Simulation summary

Ga3Zr on amorphous SiO2 by r²SCAN with HSE06 band edges (remark: a learned potential made the glass; doubtful) -> φBp 5.06 eV
R-3m Ti₅Al₂C₃ (0001)/P6₃mc lead iodide (0001) [4H polytype] by r²SCAN+rVV10 with HSE06 band edges (remark: this method failed a lab check: a barrier's change between two metals on one substrate) -> φBp 1.16 eV
crystalline W₃ZrN₄/a-ZrO₂ interface by r²SCAN with HSE06 band edges (remark: a learned potential made the glass; doubtful) -> φBp 3.792 eV
InGaAs₂ (001) contacted by hafnium monosilicide by r²SCAN with HSE06 band edges (remark: this method failed a lab check: a barrier's change between two contacts on one III–V crystal; this method failed a lab check: a barrier's change between two nitrides or other such compounds on Si or Ge) -> φBp 0.53 eV
Zr₃Ti/a-ZrO₂ interface by r²SCAN with HSE06 band edges (remark: a learned potential made the glass; doubtful) -> φBp 4.19 eV
amorphous Al0.9In0.1O1.29N0.14 on GaN by r²SCAN with hybrid band edges (remark: a learned potential made the glass) -> hole injection barrier 0.916 eV
Ba on amorphous SiO2 by r²SCAN with HSE06 band edges (remark: a learned potential made the glass; doubtful) -> φBp 6.42 eV
crystalline NbTaN2 on amorphous HfO2 with 2 O/nm² between them by r²SCAN with HSE06 band edges (remark: a learned potential made the glass; doubtful) -> φBp 3.615 eV
a-Al₀.₈Ca₀.₂O₁.₀₂N₀.₂₅ in contact with gallium nitride by r²SCAN with hybrid band edges (remark: a learned potential made the glass) -> hole injection barrier 0.390 eV
crystalline MoTiN₂/a-ZrO₂ interface, with 4.5 interfacial O atoms per nm² by r²SCAN with HSE06 band edges (remark: a learned potential made the glass; doubtful) -> φBp 2.953 eV
a-Sc₀.₆Zr₀.₄O₁.₇ in contact with 4H-SiC by r²SCAN with hybrid band edges (remark: a learned potential made the glass) -> hole injection barrier 2.188 eV
amorphous Ta0.8La0.2O2.3 on GaN by r²SCAN with hybrid band edges (remark: a learned potential made the glass) -> hole injection barrier 0.99 eV
a-Si₀.₈Ta₀.₂O₁.₈N₀.₂ in contact with gallium nitride by r²SCAN with hybrid band edges (remark: a learned potential made the glass) -> hole injection barrier 1.464 eV
crystalline HfTiN₂/a-ZrO₂ interface, with 7 interfacial O atoms per nm² by r²SCAN with HSE06 band edges (remark: a learned potential made the glass; doubtful) -> φBp 3.14 eV
crystalline IrNb/a-Al₂O₃ interface by r²SCAN with HSE06 band edges (remark: a learned potential made the glass; doubtful) -> φBp 3.986 eV
Ta₃Re/a-Al₂O₃ interface by r²SCAN with HSE06 band edges (remark: a learned potential made the glass; doubtful) -> φBp 4.441 eV